DFT results

Formula & Symmetry & Functional & Result & lab value \\
\hline
Y3RuIn & Fmmm & DFT-r2SCAN & hull distance 26 meV/atom; atomization energy per atom 4.66 eV per atom; DOS(E$_F$) 0.49 per eV per atom; γ$_{band}$ 5.85 mJ/(mol K²); crystal density 6.27 g/cc & - \\
NiCuGaAl & F$\bar{4}$3m & DFT-r2SCAN & hull distance 82 meV/atom; atomization energy per atom 4.07 eV per atom; DOS(E$_F$) 0.22 per eV per atom; γ$_{band}$ 2.08 mJ/(mol K²); crystal density 7.38 g/cc & - \\
TiV$_2$Mo$_3$B$_4$ & Amm2 & DFT-r2SCAN & hull distance 2 meV/atom; atomization energy per atom 6.28 eV per atom; DOS(E$_F$) 0.29 per eV per atom; γ$_{band}$ 6.8 mJ/(mol K²); crystal density 7.41 g/cc & - \\
Y$_2$PdAu$_3$ & Pmm2 & DFT-r2SCAN & hull distance 102 meV/atom; atomization energy per atom 4.59 eV per atom; DOS(E$_F$) 0.52 per eV per atom; γ$_{band}$ 7.32 mJ/(mol K²); crystal density 11.19 g/cc; SOC-corrected formation energy -0.834 eV per atom & - \\
LaIn$_8$ & I4/mmm & DFT-r2SCAN & hull distance 60 meV/atom; atomization energy per atom 2.78 eV per atom; DOS(E$_F$) 0.54 per eV per atom; γ$_{band}$ 11.52 mJ/(mol K²); crystal density 7.32 g/cc & - \\
Ca$_4$LaZn$_5$ & P4/mmm & DFT-r2SCAN & hull distance 30 meV/atom; atomization energy per atom 2.21 eV per atom; DOS(E$_F$) 0.68 per eV per atom; γ$_{band}$ 16.0 mJ/(mol K²); crystal density 4.18 g/cc & - \\
KNiMnS$_3$ & P2$_1$/m & DFT-r2SCAN & hull distance 64 meV/atom; atomization energy per atom 3.84 eV per atom; DOS(E$_F$) 0.21 per eV per atom; γ$_{band}$ 3.00 mJ/(mol K²); crystal density 3.18 g/cc & - \\
NpAl$_3$ & Pm$\bar{3}$m & DFT-r2SCAN & hull distance 30 meV/atom; atomization energy per atom 4.13 eV per atom; DOS(E$_F$) 0.48 per eV per atom; γ$_{band}$ 4.48 mJ/(mol K²); crystal density 6.80 g/cc; SOC-corrected formation energy -0.344 eV per atom & density = 6.817 g/cm³ (X-ray density) \\
Zr$_4$CuInC$_2$ & P$\bar{6}$m2 & DFT-r2SCAN & hull distance 98 meV/atom; atomization energy per atom 6.17 eV per atom; DOS(E$_F$) 0.60 per eV per atom; γ$_{band}$ 11.36 mJ/(mol K²); crystal density 6.87 g/cc & - \\
Cs$_3$Ag$_2$SrBr$_9$ & P$\bar{3}$m1 & r²SCAN+rVV10 & hull distance 56 meV/atom; atomization energy per atom 3.04 eV per atom; DOS(E$_F$) 0.30 per eV per atom; γ$_{band}$ 10.5 mJ/(mol K²); crystal density 4.61 g/cc & - \\
Ti$_3$N & P6$_3$22 & DFT-r2SCAN & hull distance 14 meV/atom; atomization energy per atom 5.79 eV per atom; DOS(E$_F$) 0.35 per eV per atom; γ$_{band}$ 3.28 mJ/(mol K²); crystal density 4.75 g/cc & - \\
Ni2Ge & P-3m1 & DFT-r2SCAN & hull distance 111 meV/atom; atomization energy per atom 4.55 eV per atom; DOS(E$_F$) 0.56 per eV per atom; γ$_{band}$ 3.96 mJ/(mol K²); crystal density 8.93 g/cc & - \\
PtCu$_2$Zn & Pmmn & DFT-r2SCAN & hull distance 54 meV/atom; atomization energy per atom 4.01 eV per atom; DOS(E$_F$) 0.30 per eV per atom; γ$_{band}$ 2.88 mJ/(mol K²); crystal density 12.44 g/cc; SOC-corrected formation energy -0.265 eV per atom & - \\
La$_4$AsSe$_3$ & I4/mmm & r²SCAN+rVV10 & hull distance 2 meV/atom; atomization energy per atom 5.71 eV per atom; DOS(E$_F$) 0.50 per eV per atom; γ$_{band}$ 9.52 mJ/(mol K²); crystal density 6.34 g/cc & - \\
Sc$_4$Ru$_7$Si$_6$ & Im$\bar{3}$m & DFT-r2SCAN & hull distance 99 meV/atom; atomization energy per atom 5.97 eV per atom; DOS(E$_F$) 0.60 per eV per atom; γ$_{band}$ 23.8 mJ/(mol K²); crystal density 6.87 g/cc & - \\
Na$_3$ScPa$_2$Te$_6$ & C2/m & r²SCAN+rVV10 & hull distance 28 meV/atom; atomization energy per atom 4.19 eV per atom; DOS(E$_F$) 0.55 per eV per atom; γ$_{band}$ 15.5 mJ/(mol K²); crystal density 6.10 g/cc; SOC-corrected formation energy -1.156 eV per atom & - \\